Task: estimate the r²SCAN result for ScZn4Ga2 (Cmmm, No. 65).
Answer: volume 16.1 Å3/atom

Q: What does r²SCAN give for InNb(PO4)2 (C2/m, No. 12)?
A: The electron occupation of the 5s subshell per indium atom is 1.9, the occupied In 5s band center relative to the valence band maximum is -0.88 eV, the electron occupation of the 5p subshell per indium atom is 0.4, the occupied In 5p band center relative to the valence band maximum is -3.44 eV, the electron occupation of the 4d subshell per niobium atom is 2.5 and the occupied Nb 4d band center relative to the valence band maximum is -5.86 eV.